DFT results

crystal & space group & system & theory & result \\
\hline
Y$_2$Cu$_3$Ga$_6$ & P$\bar{6}$2m & - & r²SCAN & Drude plasma energy ħΩ_p 4.07 eV; rms electron group velocity at E$_F$ 4.66 ×10⁵ m/s; product of electrical resistivity ρ and carrier mean free path λ 15.6 ×10⁻¹⁶ Ω m²; lowest Drude plasma frequency 3.34 eV; largest principal value of ω$_p$ 5.22 eV; best-axis ρλ 8.77 ×10⁻¹⁶ Ω m² \\
Sr$_2$GeN$_2$ & Cmce & mobile electrons & HSE06+SOC & thermopower at 600 K for a doping level of 1e+18 cm⁻³ -14 μV/K; thermopower at 600 K for a doping level of 1e+19 cm⁻³ -25 μV/K; thermopower at 600 K for a doping level of 1e+20 cm⁻³ -93 μV/K; thermopower at 600 K for a doping level of 1e+21 cm⁻³ -43 μV/K \\